compound, space group, case, functional, remark, result
aluminum trifluoride, P4/nmm, "germanium at the aluminum position, 2c site (0.25, 0.25, 0.09)", r²SCAN with HSE06 band edges, -, PL band width W(300 K) for hole capture by the -1 state 0.98 eV
Ba6SrZr(BO3)6, R-3, Sr vacancy, r²SCAN with HSE06 band edges, further charges may be stable, emission linewidth at 300 K for electron capture by the -1 charge state 0.77 eV
SnTe3O8, Ia-3, "nitrogen at the oxygen position, 16c site (0.17, 0.17, 0.17)", r²SCAN with HSE06 band edges, -, emission linewidth at 300 K for electron capture by the 0 charge state 0.68 eV
layered hexagonal MgMoN2, -, nitrogen monovacancy, r²SCAN with HSE06 band edges, -, PL band width W(300 K) for hole capture by the -1 state 0.26 eV
lanthanum monosilicate, C2/c, "zirconium at the lanthanum position, on the 8f position with (x, y, z) = (0.15, 0.12, 0.83)", r²SCAN with HSE06 band edges, -, PL band width W(300 K) for hole capture by the 0 state 0.69 eV
B3 beryllium telluride, -, tellurium monovacancy, r²SCAN with HSE06 band edges, further charges may be stable, PL band width W(300 K) for hole capture by the 0 state 0.47 eV
polar orthorhombic zirconium oxide, -, "oxygen monovacancy, site 4a: 0.13 0.43 0.36", r²SCAN with HSE06 band edges, further charges may be stable, PL band width W(300 K) for hole capture by the +1 state 0.60 eV
Ga8As7P, F-43m, "arsenic on the gallium site, Wyckoff position 16e at (0.13, 0.13, 0.13)", r²SCAN with HSE06 band edges, further charges may be stable, emission linewidth at 300 K for electron capture by the +1 charge state 0.22 eV